First-principles data

Mg2 Pd2 Sc1 (C2/m) | WC | cell volume V: 174.0 Å³ | number of atoms in the cell: 10 | volume per atom: 17.40 Å³
BaGa2ZrO6 (P-1) | DFT (r2SCAN) | conventional cell volume: 296.8 Å³ | number of atoms in the cell: 20